Calculated properties

hexagonal Ru7Rh (P-6m2) by GFN1-xTB (tight binding) => unit cell volume (8 atoms) 112.9 Å³, volume per atom 14.11 Å³
rhombohedral In6IrO12 (R-3) by r2SCAN => unit cell volume (hexagonal axes, Z = 3) 698.2 Å³
tetragonal CsKNa2S2 (P4mm) by HSE06 => unit cell volume 170.9 Å³, number of formula units Z 1
monoclinic Ca2WO5 (C2/c) by MACE-MPA-0 (machine-learned potential) => unit cell volume (32 atoms) 440.7 Å³